Computed values

According to PBEsol, Ti2Pt2InSb (space group I-42d, tetragonal) (+2.4% biaxial strain parallel to (001)) has a reciprocal of the direction-averaged inverse hole effective mass of 0.763 m_e, a strain-induced change in total energy of 13.12 meV per atom and a mean in-plane stress (negative in compression) of 4.549 GPa. At the PBEsol level, B7NAs6 (space group I-4m2, tetragonal) (remark: doubtful: the gap is so narrow that the bands may be inverted) shows a reciprocal of the direction-averaged inverse hole effective mass of 0.266 m_e. At the r²SCAN level, AlInGa4P4Sb2 (space group P1, triclinic) shows a reciprocal of the direction-averaged inverse hole effective mass of 0.190 m_e, a Γ-point frequency of the computational cell's topmost phonon branch of 414.9 cm⁻¹ and an E_mix (ref. InGa2P2Sb and AlGa2P2Sb, both Cm) of 2.266 meV per atom. At the r²SCAN level, dizinc titanate (space group P4_322, tetragonal) (-1.5% biaxial strain parallel to (001)) (remark: doubtful) shows a reciprocal of the direction-averaged inverse hole effective mass of 1.606 m_e.